r²SCAN+U run on Mg4VO5 in I4/m finished: K/μ = 1.33, P-wave velocity VP = 9.26 km s⁻¹, vt = 5.68 km s⁻¹, vm = 6.27 km s⁻¹, Debye characteristic temperature = 882 K, glass limit of κ_lat = 2.6 W/mK
r²SCAN+rVV10 run on triclinic C11H10F2O2 in P-1, no. 2 finished: K/μ = 2.70, P-wave velocity VP = 3.44 km s⁻¹, vt = 1.71 km s⁻¹, vm = 1.92 km s⁻¹, Debye characteristic temperature = 272 K, glass limit of κ_lat = 0.87 W/mK